## MgPSeS$_2$ in C2/m, #12, for T = 300 K
r²SCAN+rVV10 results
frequency at which the normalised accumulated lattice thermal conductivity reaches 50%: 47 cm^-1
frequency at which the normalised accumulated lattice thermal conductivity reaches 90%: 91 cm^-1

## TiIrCu$_4$ in F$\bar{4}$3m, #216
r2SCAN results
density of states within about 0.2 eV of the Fermi energy: 0.771 states/eV per atom
G$_{Hill}$: 67.76 GPa
VRH-averaged elastic modulus E: 182.8 GPa
C$_{11}$: 320.3 GPa
C$_{12}$: 142.8 GPa
C$_{44}$: 56.49 GPa